We ran r²SCAN+U on Cd2 Fe1 Na3 O6 (space group C2/m, #12) and found that its energy above the convex hull is 24 meV/atom and its D_calc is 5.16 g/cm³.
We ran HSE06 on rubidium dibromoiodide (space group P6_3/mmc, #194) and found that its single-crystal elastic constant C44 is 0.22 GPa.
When a bilayer with Bi2Te2Se on top of WS2 is calculated with r²SCAN+rVV10, the interface binding energy is 15.44 meV/Å^2 and the van der Waals gap is 3.515 Å.
When SrCO3 (space group R3m) is calculated with HSE06+BSE, the binding energy Eb of the lowest-energy direct exciton is 2.172 eV and the n_BSE(589 nm) is 1.762. In experiments on SrCO3 (aragonite type, Pnma), the refractive index is 1.62 (average over the principal directions).
We ran r²SCAN+rVV10 on KSrPmBr6 (space group P-31c) and found that its in-plane electron effective mass m*ab is 3.0 m_0 and its me* along c is 13 m_0.
We ran r2SCAN on U3TiGe5 (space group P63/mcm) and found that its total magnetic moment per atom is 0.2 Bohr magnetons per atom.
When Pb3 S4 Sr1 (space group R-3m, #166) (-1% strain applied along the [1-100] axis) is calculated with r2SCAN (remark: without LO-TO splitting), the highest Γ-point phonon frequency is 252 1/cm.
We ran HSE06 on MgB2O4 (space group C2/c) and found that its birefringence Δn (λ = 193 nm, HSE06 bands) is 0.030 and its real part of the complex refractive index at 193 nm from HSE06 bands is 1.75.
We ran HSE06 on the Va_Mg defect in As4 Cd1 Mg1 Si2 (space group I-4, #82) (remark: further charges may be stable) and found that its (2-/-) double acceptor level above the valence band is 0.65 eV and its (2-/-) double acceptor level below the conduction band is 1.23 eV.
We ran r2SCAN on Al1 Cu3 Te4 (space group P-43m, #215) and found that its average net Bader charge per Cu atom is 0.16 e, its average net Bader charge per Al atom is 1.97 e and its average net Bader charge per Te atom is -0.61 e.
We ran r2SCAN on Be_B-Va_B in cubic boron arsenide and found that its E_bind for (Be_B-Va_B)^- formed from Be_B^- + Va_B^0 (positive = bound) is 0.22 eV, its E_bind for (Be_B-Va_B)^2- formed from Be_B^- + Va_B^- (positive = bound) is -0.14 eV and its E_bind for (Be_B-Va_B)^3- formed from Be_B^- + Va_B^2- (positive = bound) is -0.53 eV.
When In2Mo2O7(SeO3)2·H2O (space group C2/c, #15) is calculated with r2SCAN, the indium 5s occupation number per atom is 0.5, the band center ε_5s − E_VBM of occupied In states is -5.27 eV, the indium 5p occupation number per atom is 0.7, the band center ε_5p − E_VBM of occupied In states is -3.74 eV, the molybdenum 4d occupation number per atom is 3.4 and the band center ε_4d − E_VBM of occupied Mo states is -3.93 eV.